Computed values

In₃SnBr₅ (P2₁2₁2₁, #19) / r2SCAN with spin–orbit coupling / r2SCAN Eg w/ SOC: 2.24 eV
Sr₂CaUP₄ (P2/m, #10) / r2SCAN with spin–orbit coupling / r2SCAN Eg w/ SOC: 0.00 eV
Ra₂PbTeO₆ (Fm3̄m, #225) / r2SCAN with spin–orbit coupling / r2SCAN Eg w/ SOC: 2.10 eV
Tl₂AsCl₅ (I4mm, #107) / r2SCAN with spin–orbit coupling / r2SCAN Eg w/ SOC: 3.25 eV
Sr₂GaRhO₅ (Cmc2₁, #36) / r2SCAN with spin–orbit coupling / r2SCAN Eg w/ SOC: 1.61 eV
ZrPtPb (F4̄3m, #216) / r2SCAN with spin–orbit coupling / r2SCAN Eg w/ SOC: 0.81 eV
ordered LiAlTe₁.₅Se₀.₅ (C2, #5) / r2SCAN with spin–orbit coupling / r2SCAN Eg w/ SOC: 2.60 eV
Ag5Br2F3 (C2/m) / r2SCAN with spin–orbit coupling / r2SCAN Eg w/ SOC: 0.52 eV